First-principles data

| Crystal | Symmetry | Method | Result |
|---|---|---|---|
| Na4ScIn3Si8O24 | C2 | r2SCAN | minimum silicon–oxygen bond distance d_min 1.59 Å; minimum scandium–oxygen bond distance d_min 2.01 Å; minimum indium–oxygen bond distance d_min 2.08 Å; minimum sodium–oxygen bond distance d_min 2.36 Å |
| Cs2HgOH | P21/m | r2SCAN+rVV10 | minimum oxygen–hydrogen bond distance d_min 0.97 Å; minimum cesium–oxygen bond distance d_min 2.82 Å; minimum cesium–mercury bond distance d_min 3.85 Å |